Simulation summary

Calculations on cubic ScAu2Ga [Fm-3m] with r2SCAN yield a unit cell volume (16 atoms) of 283.0 Å³.
With r2SCAN, we obtain for tetragonal CoPdSi [P4/nmm] a unit-cell volume of 81.02 Å³ and a number of atoms in the cell of 6.
Calculations on monoclinic SrWN3 [P21/c] with r2SCAN yield a cell volume of 351.4 Å³ and a number of atoms in the cell of 20.
With PET-OMat-S (machine-learned potential), we obtain for rhombohedral BiAs [R3m] a unit cell volume (hexagonal axes, Z = 3) of 173.3 Å³.